| Crystal | Space group | Method | Result |
|---|---|---|---|
| Nb3W4Mo | P4/mmm | DFT-r2SCAN | cell volume (8 atoms) 132.5 Å³ |
| HfV2NbN4 | P-6m2 | vdW-DF-cx | unit-cell volume (8 atoms) 77.69 Å³ |
| Ta2NbRh9 | P4/mmm | DFT-r2SCAN | unit cell volume 173.2 Å³; number of atoms in the cell 12; volume per atom 14.43 Å³ |
| Ca3LaS4 | Cmmm | DFT-r2SCAN | unit cell volume (Z = 2) 380.1 Å³ |
| xenotime YPO4 | I41/amd | DFT-r2SCAN | unit cell volume 287.3 Å³; number of formula units Z 4 |
| Ga2Ge2Se5 | Pna21, #33 | DFT-r2SCAN | unit cell volume 945.7 Å³; number of formula units Z 4 |
| RbAgIn | P21/m, #11 | DFT-r2SCAN | volume of the conventional unit cell (Z = 2) 209.0 Å³ |
| LuPt2Zn | Fm-3m | DFT-r2SCAN | volume of the conventional unit cell 272.8 Å³; number of atoms in the cell 16 |